DFT results

[HSE06] tetragonal CoInPd2 (space group P4/mmm, #123) (remark: another spin order may be lower): M_tot = 1.92 μB per formula unit
[r²SCAN+rVV10] monoclinic S4TaV (space group P2/m, #10): net moment = 0.00 μB/formula unit
[LDA] hexagonal BaH5Rb3 (space group P63/mmc, #194): net magnetic moment = 0.00 μB per formula unit
[r2SCAN] NiLi2CuO4 (space group P2/m) (remark: another spin order may be lower): net moment = 2.92 μB/formula unit